DFT results

DFT-r2SCAN run on ScIrAs (P-62m, no. 189) finished: net magnetisation = 0.00 μB per formula unit
DFT-PBEsol run on Sr2ScAsO6 (R-3, no. 148) finished: net magnetisation = 0.00 μB per formula unit